DFT results

At the r2SCAN meta-GGA level, BaOCNI (#62) shows an rms vibrational amplitude of Ba in the a direction at 298 K of 0.119 angstrom, an RMS atomic displacement (Ba, b axis, 298 K) of 0.114 angstrom, a √⟨u_c²⟩ of Ba at 298 K of 0.121 angstrom, an rms vibrational amplitude of C in the a direction at 298 K of 0.126 angstrom, an RMS atomic displacement (C, b axis, 298 K) of 0.130 angstrom and a √⟨u_c²⟩ of C at 298 K of 0.118 angstrom.
According to r2SCAN with HSE06 band edges, S at the P position in mercury phosphide HgP2 (#96) (Wyck. 8b, frac. coords. 0.02 0.02 0.63) has a zero-phonon transition energy for hole capture by the q = -1 defect of 1.16 eV, a reorganisation energy λ for hole capture by a centre of charge -1 of 0.48 eV, a ⟨ħω⟩ (h⁺ capture, initial q = -1) of 15 meV, a lower limit of the Huang-Rhys parameter for hole capture at q = -1 of 32.8, a classical barrier ΔEb for non-radiative hole capture in the -1 charge state of 0.24 eV and a free-to-bound emission peak (radiative hole capture, initial q = -1) of 0.68 eV.
According to HSE06 hybrid DFT, CrLaSbO6 (#9) has a maximum magnitude of the atomic-sphere moment μ(Cr) of 1.69 μB.
According to HSE06 hybrid DFT, Ru2Ni (Cmcm) has a calculated band gap of 0.00 eV.
According to r2SCAN+rVV10 with HSE06 band edges, W(110) on KCl(001) (rock salt structure) has an n-type SBH of 2.43 eV.
At the r2SCAN+rVV10 level, the magnesium gallium tin arsenide MgGa2SnAs4 (#121) (at T = 300 K) shows a cubic anharmonic force as a percentage of the harmonic force at classical thermal displacements of 17, a percentage contribution of four-phonon processes to the scattering of heat-carrying phonons of 10 and a percentage of lattice thermal conductivity from wave-like tunnelling of 1.
According to DFT (PBEsol), BaCdZn2 intermetallic (#160) (remark: without LO-TO splitting) has a top zone-centre optical mode of 171 cm^-1.
According to r2SCAN meta-GGA, MnAu6Zn12 intermetallic (#148) has an ωp of 5.00 eV, a Fermi velocity vF (rms) of 7.80 ×10⁵ m/s, an electrical resistivity times electron MFP of 16.6 ×10⁻¹⁶ Ω m², a minimum plasma energy ħω_p of 4.93 eV, a largest intraband plasma frequency of 5.15 eV and an electrical resistivity times electron mean free path (ρ·λ) for transport along the best axis of 15.6 ×10⁻¹⁶ Ω m².
At the r2SCAN+rVV10 with HSE06 band edges level, P63/mmc Sc2O2S(0001) on Pm-3m BaSnO3(100) shows a barrier height for holes going from Sc2O2S to BaSnO3 of 1.32 eV and a barrier height for electrons going from BaSnO3 to Sc2O2S of 1.98 eV.
According to DFT (PBEsol), the hafnium tin bismuth antimonide Hf4Sn2Bi5Sb (#42) has a cell volume per atom of 24.8 A^3/atom.
According to rVV10, a 2D sheet of manganese tin sulfide MnSnS4 (#10) (N = 3 layers) has a calculated band gap of 0.00 eV.
At the revTPSS level, ordered MgSe0.5Te0.5 (#122) (remark: doubtful: it includes the strain energy of another functional's geometry) shows a formation energy from the elements of -1.10 eV atom⁻¹.
According to r2SCAN meta-GGA, ScZr2Rh4Zn intermetallic (#166) has a formation energy from the elements of -0.89 eV atom⁻¹.
At the r2SCAN+rVV10 level, Cr substituting for W in WTi2VC4 (P-1) (1 in 4) shows a DOS near EF (about ±0.4 eV) of 0.355 states/eV per atom, a spin polarization around the Fermi energy of -4.67 %, a total spin magnetic moment of the cell of 1.696 μB and a maximum site-projected spin moment of 1.956 μB.
According to r2SCAN+rVV10, C20H18I4N4O2 (#2) has an energy above hull (E_hull) of 386 meV atom⁻¹, a cohesion energy of 4.70 eV atom⁻¹, a theoretical density of 2.29 g/cc and an E_form (SOC) of 0.028 eV atom⁻¹.
According to r2SCAN meta-GGA, the barium nickel antimonide BaNi4Sb12 (#204) has an electric field gradient (EFG) Vzz at barium nuclei of 0.00 ×10²¹ V/m², an electric field gradient (EFG) Vzz at nickel nuclei of -0.61 ×10²¹ V/m², a Ni-site field-gradient asymmetry parameter of 0.00, a Ni quadrupolar coupling constant CQ (absolute value) of 2.39 MHz, a highest ν_NQR(Ni) of 1.19 MHz and an electric field gradient (EFG) Vzz at antimony nuclei of -8.81 ×10²¹ V/m².
According to r2SCAN+U, the (0 1 1) face of barium iron oxide Ba2FeO4 (#14) (O termination above BaO2, from the bulk band edges) has a surface electron affinity of 3.16 eV.
At the r2SCAN with spin–orbit coupling level, the silver zinc gallium selenide AgZn2GaSe4 (#121) shows a valence-band split-off energy of 0.26 eV, a spin splitting ΔEVB of 5 meV, a valence-band spin-splitting coefficient α of 0.20 eV Å and a CB spin splitting of 0.00 meV.
According to r2SCAN meta-GGA, Sc3CuC4 (Immm) has a Sc 3d projected DOS at the Fermi level (states/eV per Sc atom) of 0.46, a Cu 3d projected DOS at the Fermi level (states/eV per Cu atom) of 0.21 and a C 2p projected DOS at the Fermi level (states/eV per C atom) of 0.19.
At the r2SCAN+rVV10 with HSE06 band edges level, Li2O(111) (Fm-3m)/ZrO2(111) (Fm-3m) shows a barrier height for holes going from Li2O to ZrO2 of 2.79 eV and a barrier height for electrons going from ZrO2 to Li2O of 4.46 eV.
According to r2SCAN meta-GGA, NaHf4TiCo5Sb4Te2 (P3m1) has a magnetic moment per atom of 0.00 μ_B/atom.
At the r2SCAN with HSE06 band edges level, Rh2Si on GaAs(001) (remark: this method failed a lab check: a barrier's change between two contacts on one III–V crystal; this method failed a lab check: a barrier's change between two nitrides or other such compounds on Si or Ge) shows an n-type SBH of 0.769 eV and a p-type SBH of 0.456 eV.
At the vdW-DF3-opt1 level, graphite (C) (#194) (+1% [1-100] uniaxial strain) (remark: without LO-TO splitting) shows a top zone-centre optical mode of 1569 cm^-1. As measured, unstrained C (graphite, P63/mmc) has a highest zone-centre phonon of 1588 cm⁻¹ (E1u infrared-active mode, infrared spectroscopy).
At the r2SCAN meta-GGA level, the 189Os nuclear gamma resonance (NGR) spectrum of thulium osmium silicide TmOs2Si2 (#139) shows an osmium isomer shift δIS (rel. to Ir-189 source) of 0.18 mm/s.